[r²SCAN] AgZn2GaSe4 [I-42m, #121], -2.4% [110] uniaxial strain (remark: without LO-TO splitting): top zone-centre optical mode = 253 1/cm
[r²SCAN] Y3RhGa3Ge2 [P-62m, #189]: average Bader volume per Y atom = 15.7 Å3, average Bader volume per Rh atom = 22.0 Å3, average Bader volume per Ga atom = 18.0 Å3, average Bader volume per Ge atom = 26.2 Å3
[r²SCAN with spin–orbit coupling] Fe3Ir2Pd [P4/mmm, #123]: magnetocrystalline anisotropy constant = -4.41 MJ/m³, magnetocrystalline energy = -0.74 meV per magnetic atom
[r²SCAN+U shifted to the HSE06 gap] SrMg14NiO16 [P4/mmm, #123]: long-wavelength index of refraction = 1.72, high-frequency dielectric constant = 2.97, index of refraction at 589 nm = 1.74, long-wavelength birefringence = 0.018, birefringence at a wavelength of 589 nm = 0.021, Abbe number (νd) = 58